Simulation summary

CuPt-ordered InGaP2, substitutional tin on the indium site, in the growth that favours it most by r²SCAN with HSE06 band edges → defect formation energy of the +1 charge state for EF at the valence band edge -0.80 eV, defect formation energy of the 0 charge state for EF at the valence band edge 0.67 eV
Ti2Nb3Si4 (P21/c, No. 14) by r²SCAN → interband part of Im ε(ω) at a photon energy of 3 eV 14, interband part of Im ε(ω) at a photon energy of 5 eV 11